Ti3GaAl2 in C2/m, monoclinic | SevenNet-0 (machine-learned potential) | isotropic shear modulus μ (Hill approximation) 26.13 GPa | VRH Young's modulus 72.90 GPa | polycrystalline Poisson's ratio ν (Hill average) 0.395 | polycrystalline longitudinal elastic wave velocity v_l 5.707 km s⁻¹ | polycrystalline transverse sound velocity 2.378 km s⁻¹ | Debye characteristic temperature from elastic data 317.8 K
Ni(H2PO4)2·2H2O in P2_1/c, monoclinic | r²SCAN+U+rVV10 shifted to the HSE06 gap | refractive index in the long-wavelength limit 1.58 | optical dielectric constant 2.50 | n(589 nm) 1.59 | optical anisotropy Δn in the long-wavelength limit 0.048 | optical birefringence at 589 nm 0.050 | Abbe's number 79